Crystal	Symmetry	Case	Method	Remark	E_surf [J/m^2]
hexagonal Te4 Ti3(21-31) slab	P63/m, #176	-	DFT-r2SCAN	-	0.5
orthorhombic Ca2Si(001) slab	-	-	r2SCAN+rVV10	-	0.8
tetragonal Cl6 Cs2 Sb1(111) slab	I41/amd, #141	-	DFT-r2SCAN	-	0.1
tetragonal Ba1 Sb2 Ti1(301) slab	I-42d, #122	-	r2SCAN+rVV10	may be polar	0.5
Sb16Se21S3	P-1	(-112) surface, ending in Se3S over Sb8Se6	r2SCAN+rVV10	-	0.3
SrRuO3	R-3c	(10-11) surface, ending in half a plane of Ru over O	DFT-r2SCAN	-	1.5
La2Ni2Zn	Immm	(001) surface, no spin	DFT-r2SCAN	-	0.9
hexagonal Er1 Ir1 Sn1(30-32) slab	P-62m, #189	-	DFT-r2SCAN	-	1.4
LuH2O2Cl	P21/m	(010) surface, 5.2 Å film	optB88-vdW	doubtful: it includes the strain energy of another functional's geometry	0.8
tetragonal ordered Sn0.5Si0.5S2(001) slab	I-4, #82	-	DFT-r2SCAN	-	0.6
triclinic O7 P4 Se1(100) slab	P-1, #2	-	r2SCAN+rVV10	-	0.1
orthorhombic Li2 Nb1 O3(101) slab	Immm, #71	-	r2SCAN+rVV10	-	1.2
cubic Al2 La5 Ru3(110) slab	I213, #199	terminated by a half layer of LaRu over La	DFT-r2SCAN	-	1.1
monoclinic Cs2 Na1 O4 V1(010) slab	P21/m, #11	12.3 Å film	vdW-DF-cx	doubtful: it includes the strain energy of another functional's geometry	0.5
tetragonal Cd2 Mg1 Mn1 Te4(001) slab	I-4, #82	-	DFT-r2SCAN	-	0.4
orthorhombic As2 Cd1 Sr2(130) slab	Cmc21, #36	-	r2SCAN+rVV10	-	0.8
Sn5P12S5	P21	(101) surface	r2SCAN+rVV10	-	0.5
monoclinic Cl1 Na1 O2(100) slab	C2/c, #15	5.8 Å film	DFT-PBEsol	-	0.2
rhombohedral Al2 Mg13 O16(10-17) slab	R-3m, #166	-	DFT-r2SCAN	-	1.8
tetragonal In4 Sn1 Te5(100) slab	I4/mmm, #139	6.6 Å film	DFT-r2SCAN	-	0.3
tetragonal Ag1 As1 Ga2 Se2(001) slab	I-4m2, #119	-	r2SCAN+rVV10	may be polar	1.1
trigonal I2 S1 Zn2(10-10) slab	P3m1, #156	-	r2SCAN+rVV10	-	0.2
Co3NiB2	Pma2	(101) surface	DFT-r2SCAN	-	2.7
orthorhombic Fe1 Ga1 Mn1(102) slab	Pnma, #62	-	DFT-r2SCAN	-	1.8